[r2SCAN] Hf₃Zn₅ (Cmcm): average volume of hafnium atoms by Bader partitioning = 15.6 Å³, average volume of zinc atoms by Bader partitioning = 17.6 Å³
[r2SCAN] Ti₂FeIr₂CuIn₂ (P-4m2): average volume of titanium atoms by Bader partitioning = 9.9 Å³, average volume of iron atoms by Bader partitioning = 13.6 Å³, average volume of iridium atoms by Bader partitioning = 22.6 Å³, average volume of copper atoms by Bader partitioning = 13.6 Å³, average volume of indium atoms by Bader partitioning = 15.4 Å³